1. LiInS2 (lithium thioindate) (I4_1/amd, tetragonal): DFT (r2SCAN) magnetic moment 0.00 μB/formula unit
2. V2CaSr2O6 (Imm2, orthorhombic): PBE+U (remark: another spin order may be lower) total magnetic moment 4.00 μB/formula unit
3. SnPd2Li (Fm-3m, cubic): DFT (r2SCAN) net moment 0.00 μB per formula unit
4. MoSc2O6 (P321, trigonal): DFT (r2SCAN) net magnetic moment per formula unit 0.00 μB
5. La2NbO4 (R-3m): DFT (r2SCAN) (remark: the magnetic order is undecided) magnetic moment per formula unit 0.33 μB
6. NiZnO3 (R-3, rhombohedral): r2SCAN+rVV10 total magnetic moment 0.00 μB/formula unit
7. Hg2InGa2AlS8 (P2): HSE06+D3 magnetic moment 0.00 μB per formula unit
8. MgSc3N (Pm-3m, cubic): r2SCAN+rVV10 net magnetic moment per formula unit 0.00 μB
9. CsAsTe2 (P21/c): r2SCAN+rVV10 total magnetic moment 0.00 μB/formula unit
10. InZn2AgTe4 (I-42m, tetragonal): r2SCAN+rVV10 total spin moment 0.00 μB/formula unit
11. Cs2TeS2 (Imm2): r2SCAN+rVV10 net magnetic moment 0.00 μB per formula unit
12. tetragonal Ba2YCu3O6 (P4/mmm): DFT (r2SCAN) total spin moment 0.00 μB per formula unit